Simulation summary

r²SCAN+rVV10 predicts that a hexagonal NiAs (10-10)/cubic HfN (100) stack has an interfacial work of separation of 1.93 J/m2, a shortest interatomic distance across the interface of 2.63 Å and a Φ(NiAs) − Φ(HfN) of 2.86 eV.
r²SCAN and r²SCAN+rVV10 predicts that Sn4SeS3 (space group Pm) has an ε∞ of 13.1, a vibrational part of the static dielectric constant of 15.5, a refractive index of 3.63, a Δn of 0.258, a below-gap reflectance of 0.322 and an optical polarizability of 38.7 Å³ per formula unit.
GGA-PBEsol predicts that AsTi6 (space group P-31m) has a formation enthalpy of -0.08 eV/atom.
r²SCAN+rVV10 gives glassy Zr29Hf3.5La2.1O60.2N5.2 (remark: a learned potential made the glass) a Born effective charge averaged over Hf atoms of 5.12 e, a Born effective charge averaged over La atoms of 4.37 e, a Born effective charge averaged over N atoms of -3.24 e, a Born effective charge averaged over O atoms of -2.62 e and a Born effective charge averaged over Zr atoms of 5.09 e.
r²SCAN gives CuNiSbS3 (space group P212121) (remark: signs depend on the cell's orientation) a piezoelectric coefficient d14 of -8.4 pC/N, a piezoelectric coefficient d25 of 3.5 pC/N and a piezoelectric coefficient d36 of -2.2 pC/N.
r²SCAN gives CdGe2Na2S6 (space group Cc) a largest linear electro-optic coefficient of 1.94 pm/V, a maximum electro-optic figure of merit n³r of 17.0 pm/V and a largest n³r divided by the dielectric constant along the field of 2.25 pm/V.
revPBE gives Bi2CaMg2 (space group P-3m1) a calculated band gap Eg of 0.40 eV.
r²SCAN gives La2MgO12Ru3Sr2 (space group P2_1/c) a mean atomic volume of 12.2 A^3/atom.
GGA-PBEsol gives HfIr6Sc3Zr2 (space group C2/m) a DOS within ~0.4 eV of EF of 0.564 states/eV per atom, a Hill shear modulus of 72.71 GPa, a Hill-averaged Young's modulus of 194.4 GPa, a maximum zone-centre phonon frequency ω_max of the modelled cell of 276.0 cm^-1, a mixing energy relative to ScHfIr2 and ScZrIr2 in the Cmmm structure of 0.449 meV atom⁻¹ and a νH of 0.337.
GGA-PBEsol gives AgMgZn (space group P-6m2) an elastic tensor component C13 of 33.94 GPa, an elastic tensor component C33 of 108.4 GPa, an elastic tensor component C44 of 24.88 GPa, a νH of 0.300, a polycrystalline longitudinal elastic wave velocity vl of 4.354 km s⁻¹ and a polycrystalline shear wave velocity of 2.329 km s⁻¹.
r²SCAN gives AlCuSeTe (space group Cc) (T/K = 300) a κph of 6.6 W m⁻¹ K⁻¹, a lattice thermal conductivity κ_pure of isotopically pure material of 6.7 W m⁻¹ K⁻¹, a lattice thermal conductivity at a grain size of 100 nm of 2.9 W m⁻¹ K⁻¹, a phononic thermal diffusivity of 4.2 mm²/s, an isochoric volumetric heat capacity of 1.58 MJ/(m³ K) and an anharmonic phonon line width in % of frequency (heat-capacity-weighted average) of 1.6.
r²SCAN+rVV10 gives a-Si78C22 (density 2.201 g/cm³) (remark: a learned potential made the glass) a Young's modulus of elasticity of 120.680 GPa, a mean nearest-neighbour bond distance of 2.194 Å, a formation energy per atom (E_form) of 0.314 eV/atom and a pressure (p) of -5.547 GPa.
r²SCAN+rVV10 gives Ge10SbSc3Te16 (space group P-1) a mass density of 5.93 g/cm³ and a cohesive energy of 3.56 eV/atom.
r²SCAN predicts that the (130) surface of YNi4Si (space group Cmmm) (no spin) has a surface energy per unit area of 2.09 J/m2.
r²SCAN gives MgRuSn (space group Imma) a principal EFG component Vzz at the Mg site of 3.52 ×10²¹ V/m², a (Vxx − Vyy)/Vzz at the Mg site of 0.80, a size of the Mg NMR quadrupolar coupling CQ of 16.9 MHz, a highest nuclear quadrupole resonance frequency of magnesium of 4.63 MHz, a principal EFG component Vzz at the Ru site of -10.5 ×10²¹ V/m² and a (Vxx − Vyy)/Vzz at the Ru site of 0.28.
r²SCAN predicts that Au3Cu12Zn (space group P4/mmm) has a R(450 nm) of 55 %, a R(550 nm) of 66 %, a R(633 nm) of 75 % and a R(650 nm) of 78 %.